First-principles data

HfCo6Ge6 (No. 191), -1.6% biaxial strain in the (10-10) plane / r2SCAN+rVV10 / density of electronic states g(E) within roughly 0.4 eV on either side of the Fermi level 0.550 states/eV per atom
NiRh3Al8 (No. 221) / DFT-PBEsol / density of electronic states g(E) within roughly 0.4 eV on either side of the Fermi level 0.453 states/eV per atom
Sc2Co3Si (No. 194) / WC / density of electronic states g(E) within roughly 0.4 eV on either side of the Fermi level 0.973 states/eV per atom
MgLaPdSi2 (No. 119), Sn on the Si site, 1 in 10 / DFT (r2SCAN) / density of electronic states g(E) within roughly 0.4 eV on either side of the Fermi level 0.256 states/eV per atom